Calculated properties

Sb4TeSe2 (space group R-3m, #166) was studied in r²SCAN+D4, where its density equals 6.16 g/cm³, its energy above competing phases equals 38 meV/atom and its states at Fermi level equals 0.02 per eV per atom.

Within r²SCAN, MgSc6C2O6 (space group Fm-3m, #225) is found to have a density of 3.90 g/cm³, an energy above competing phases of 36 meV/atom and a cohesive energy of 6.67 eV/atom.

Au5BO4 (space group P21/c, #14) was studied in r²SCAN, where its density equals 11.98 g/cm³, its energy above competing phases equals 66 meV/atom, its cohesive energy equals 4.10 eV/atom and its states at Fermi level equals 0.12 per eV per atom.

Within r²SCAN+rVV10, TiCr2 (space group Fd-3m) is found to have a density of 6.40 g/cm³, an energy above competing phases of 71 meV/atom, a cohesive energy of 4.07 eV/atom and a states at Fermi level of 0.46 per eV per atom.